Calculated properties

[r2SCAN] TmCuS2 [Pnma]: rms displacement along one axis at 298 K (Tm) = 0.087 Å, rms displacement along one axis at 298 K (Cu) = 0.129 Å, rms displacement along one axis at 298 K (S) = 0.090 Å
[r2SCAN + SOC] Na2Cu2CrSe4 [C2/m]: magnetic anisotropy constant = 0.083 MJ/m³, magnetic anisotropy energy = 0.093 meV per magnetic atom, spin magnetisation = 0.18 T
[r2SCAN] hexagonal SrHOCl [#186], +1.5% isotropic strain within the (11-20) plane: theoretical band gap = 5.62 eV
[r2SCAN] TiVRhIn [F-43m]: magnon bandwidth = 231 meV
[r2SCAN] 24R-SiC [#160]: rms displacement along one axis at 0 K (Si) = 0.039 Å, rms displacement along one axis at 0 K (C) = 0.047 Å
[LDA] rhombohedral GeSe [#166], freestanding sheet, 1 ML: cleavage energy = 0.57 J/m2
[r2SCAN+U] MnSnWO6 [P-31c]: bulk modulus = 125 GPa
[r2SCAN+U] monoclinic ZnCr3O13P3 [#11]: theoretical least direct gap = 1.99 eV
[r2SCAN+rVV10 with HSE06 band edges] P42/mnm SnO2(100) on C2/c Nb2O5(100), fit 3: valence offset (film less substrate) = -0.475 eV, conduction offset (film less substrate) = -1.73 eV
[r2SCAN] monoclinic intermetallic Co3InSn5 [#12]: plasma frequency = 3.27 eV, rms Fermi velocity = 7.49 ×10⁵ m/s, resistivity times mean free path = 36.3 ×10⁻¹⁶ Ω m², lowest plasma frequency = 2.88 eV, highest plasma frequency = 3.90 eV, resistivity times mean free path along best axis = 26.2 ×10⁻¹⁶ Ω m²
[linear response in r2SCAN] ScTi2N2 [R-3m], spin-orbit: if heavy: electron-phonon coupling λ = 0.38
[r2SCAN] tetragonal intermetallic Nb7Ga24Bi [#123]: energy of formation = -0.17 eV/atom
[r2SCAN+rVV10] monoclinic CaN3H13B2 [#14]: hole mass (at 18° from c) = 1.6 m_e, hole mass (at 18° from the normal to the bc plane) = 2.1 m_e, hole mass (along b) = 20 m_e
[HSE06 + SOC] triclinic Tl2SiS3 [#2], electron carriers: Seebeck coefficient at 900 K (doping 1e+18 per cm³) = -709 μV/K, Seebeck coefficient at 900 K (doping 1e+19 per cm³) = -510 μV/K, Seebeck coefficient at 900 K (doping 1e+20 per cm³) = -313 μV/K, Seebeck coefficient at 900 K (doping 1e+21 per cm³) = -123 μV/K
[r2SCAN+rVV10 and r2SCAN] monoclinic Hg2O4N [#14]: electron Frohlich coupling = 2.86, electron polaron binding = 78 meV, electron polaron mass = 1.4 m_e, hole Frohlich coupling = 3.62, hole polaron binding = 100 meV, hole polaron mass = 2.9 m_e
[r2SCAN+U] orthorhombic Fe6Co2CaSr7O24 [#38]: nearest neighbours (Fe–O) = 1.90 Å, nearest neighbours (Co–O) = 1.91 Å, nearest neighbours (Ca–O) = 2.62 Å, nearest neighbours (Sr–O) = 2.63 Å